Computed values

formula  method  spin magnetic moment of Cu [Bohr magnetons]
haydeeite (Cu3MgO6H6Cl2)  rVV10  0.61